According to r2SCAN+SOC, Ru3Si in Fm-3m has a density of states within about 0.2 eV of the Fermi level of 0.921 states/eV per atom, a largest spin moment on one atom of 1.709 μB and a largest orbital moment on one atom, in size of 0.063 μB. At the MS-PBEl level, tetragonal BaSr₂CaPt in P4/mmm, tetragonal shows a density of states within about 0.2 eV of the Fermi level of 0.723 states/eV per atom. At the r2SCAN level, A15 V₃Ga shows a density of states within about 0.2 eV of the Fermi level of 1.227 states/eV per atom and a spin polarisation near the Fermi level of -29.69 %. According to M06-SX, Sr2RuGa in R3m has a density of states within about 0.2 eV of the Fermi level of 0.740 states/eV per atom and a mean Fermi velocity of 4.024 10⁵ m/s. At the r2SCAN+rVV10 level, rhombohedral PtGa in R3̄m, rhombohedral shows a density of states within about 0.2 eV of the Fermi level of 0.326 states/eV per atom and a mean Fermi velocity of 9.218 10⁵ m/s. At the LDA level, trigonal TlLiIrCl₆ in P312, trigonal shows a density of states within about 0.2 eV of the Fermi level of 0.664 states/eV per atom. At the LDA level, tetragonal FeZn in P4/mmm, tetragonal shows a density of states within about 0.2 eV of the Fermi level of 0.433 states/eV per atom, a mean Fermi velocity of 5.074 10⁵ m/s, a spin polarisation near the Fermi level of -38.19 % and a largest spin moment on one atom of 2.507 μB. According to PBEsol, the (010) monoclinic LaY₅Sb₆ surface in C2/m, monoclinic (6.5 Å slab) has a density of states within about 0.2 eV of the Fermi level of 0.620 states/eV per atom. At the LDA level, MoCo4Pt in F-43m (+3% biaxial strain in the (001) plane) shows a density of states within about 0.2 eV of the Fermi level of 1.571 states/eV per atom, a spin polarisation near the Fermi level of -56.20 % and a largest spin moment on one atom of 0.699 μB. According to AM05, monoclinic Zr₂Au₄Ag₃ in C2/m, monoclinic has a density of states within about 0.2 eV of the Fermi level of 0.424 states/eV per atom. According to r2SCAN+rVV10, cubic Li₂CdGe in Fm3̄m, cubic has a density of states within about 0.2 eV of the Fermi level of 0.321 states/eV per atom and a mean Fermi velocity of 8.619 10⁵ m/s. According to HSE03, hexagonal Hf₄N₂AsSb in P6̄m2, hexagonal has a density of states within about 0.2 eV of the Fermi level of 0.276 states/eV per atom. According to LDA, hexagonal Zr₂S in P6₃/mmc, hexagonal (-1.5% strain applied along the [0001] axis) has a density of states within about 0.2 eV of the Fermi level of 0.385 states/eV per atom, an energy relative to the unstrained cell of 2.865 meV/atom and a uniaxial stress, positive in tension of -3.433 GPa. At the HSE06 level, cubic Laves phase NbCo₂ shows a density of states within about 0.2 eV of the Fermi level of 0.810 states/eV per atom. According to HSE06, cubic MgPtPdSi in F4̄3m, cubic has a density of states within about 0.2 eV of the Fermi level of 0.305 states/eV per atom, a mean Fermi velocity of 10.44 10⁵ m/s, a shear modulus (Hill average) of 27.98 GPa, a Young's modulus (Hill average) of 79.35 GPa, an elastic constant C11 of 187.9 GPa and an elastic constant C12 of 147.9 GPa. At the r2SCAN+SOC level, orthorhombic W₃NbRh₂ in Fmm2, orthorhombic shows a density of states within about 0.2 eV of the Fermi level of 0.911 states/eV per atom. According to BLYP, AlB2N2Sb in P3m1 has a density of states within about 0.2 eV of the Fermi level of 0.164 states/eV per atom. According to HSE06, Hf3ZnAl2 in P4/mmm has a density of states within about 0.2 eV of the Fermi level of 0.671 states/eV per atom. According to PBEsol, trigonal Ag₂Au₂Sn in P3m1, trigonal (remark: doubtful) has a density of states within about 0.2 eV of the Fermi level of 0.348 states/eV per atom. At the rMS-RPBEl level, tetragonal TiRuAl₅ in P4/mmm, tetragonal ((001)-plane biaxial strain: -2%) shows a density of states within about 0.2 eV of the Fermi level of 0.375 states/eV per atom, an energy relative to the unstrained cell of 8.887 meV/atom and a mean in-plane stress, positive in tension of -4.412 GPa. According to r2SCAN, orthorhombic PdCuBiSeS in Cmc2₁, orthorhombic has a density of states within about 0.2 eV of the Fermi level of 0.556 states/eV per atom. At the PBEsol level, tetragonal TiWCu in P4/nmm, tetragonal shows a density of states within about 0.2 eV of the Fermi level of 0.510 states/eV per atom, a shear modulus (Hill average) of 92.12 GPa, a Young's modulus (Hill average) of 239.2 GPa, an elastic constant C11 of 320.1 GPa, an elastic constant C12 of 151.1 GPa and an elastic constant C13 of 130.1 GPa. According to vdW-DF-C09, tetragonal V₂Si in I4/mmm, tetragonal has a density of states within about 0.2 eV of the Fermi level of 0.582 states/eV per atom and a mean Fermi velocity of 3.380 10⁵ m/s. At the OFR2 level, tetragonal La₂AgAl₇ in P4̄m2, tetragonal shows a density of states within about 0.2 eV of the Fermi level of 0.301 states/eV per atom. According to r2SCAN, tetragonal BaPd₂Sb₂ in I4/mmm, tetragonal (+2.4% strain applied along the [100] axis) has a density of states within about 0.2 eV of the Fermi level of 0.406 states/eV per atom, an energy relative to the unstrained cell of 4.249 meV/atom and a uniaxial stress, positive in tension of 2.305 GPa. According to r2SCAN, Zr₂CS MAX phase ((101̄0)-plane biaxial strain: -1.5%) has a density of states within about 0.2 eV of the Fermi level of 0.202 states/eV per atom, an energy relative to the unstrained cell of 8.066 meV/atom and a mean in-plane stress, positive in tension of -5.631 GPa. According to PBEsol, Hf3Ru4Al in R-3m has a density of states within about 0.2 eV of the Fermi level of 0.400 states/eV per atom, a shear modulus (Hill average) of 101.7 GPa, a Young's modulus (Hill average) of 263.8 GPa, an elastic constant C11 of 344.8 GPa, an elastic constant C12 of 140.8 GPa and an elastic constant C13 of 157.7 GPa. At the r2SCAN level, monoclinic Rb₂KPdCl₅F in Cm, monoclinic (remark: doubtful: the average over energy may be far from the value at the Fermi level itself, and can even change the other way) shows a density of states within about 0.2 eV of the Fermi level of 0.522 states/eV per atom. According to vdW-DF-cx, tetragonal Mn₂PtPdNi₂ in P4/mmm, tetragonal (under 6 GPa pressure) has a density of states within about 0.2 eV of the Fermi level of 1.099 states/eV per atom, a spin polarisation near the Fermi level of -5.38 % and a largest spin moment on one atom of 3.411 μB. At the PBEsol level, hexagonal Pt₅Cu in P6̄m2, hexagonal shows a density of states within about 0.2 eV of the Fermi level of 1.314 states/eV per atom. In the lab, Mn2P (hexagonal, P-62m) shows an ordered moment of 1.68 μB (for Mn, 4.2 K, Mn II site). According to PBEsol+SOC, tetragonal Mn₂P in P4/nmm, tetragonal (remark: not the ground state) has a density of states within about 0.2 eV of the Fermi level of 0.953 states/eV per atom, a largest spin moment on one atom of 2.198 μB and a largest orbital moment on one atom, in size of 0.019 μB. At the r2SCAN level, cubic ZrRuCo₄ in F4̄3m, cubic ((001) in-plane biaxial strain of +2%, no out-of-plane cell relaxation) shows a density of states within about 0.2 eV of the Fermi level of 0.997 states/eV per atom, a spin polarisation near the Fermi level of -51.80 % and a largest spin moment on one atom of 1.794 μB.